Simulation summary

SevenNet-l3i5 (machine-learned potential) run on CaNbNO2 [P4mm] finished: atomic volume = 14.3 Å3/atom